At the r2SCAN meta-GGA level, NaLiZn2H6 in C2/c shows a ΔE(VB1–VB2) of 0.00 eV.

At the r2SCAN meta-GGA level, La2SiO4(CN2) in P21/c, #14 shows a ΔE(VB1–VB2) of 0.00 eV.

At the r²SCAN+rVV10 level, RbNaLiBr3 in C2/m shows a ΔE(VB1–VB2) of 0.00 eV.

At the r2SCAN meta-GGA level, orthorhombic barium fluoride in Pnma, #62 shows a ΔE(VB1–VB2) of 0.00 eV.

At the r²SCAN+rVV10 level, CsTmSnCl6 in P312, #149 shows a ΔE(VB1–VB2) of 1.51 eV.

At the r2SCAN meta-GGA level, Lu2(CN2)3 in R32 shows a ΔE(VB1–VB2) of 0.07 eV.

According to r2SCAN meta-GGA, Na2AgAlP2 in Ibam, #72 has a ΔE(VB1–VB2) of 0.37 eV.

According to r2SCAN meta-GGA, AgPtF5 in C2/c, #15 has a ΔE(VB1–VB2) of 0.06 eV.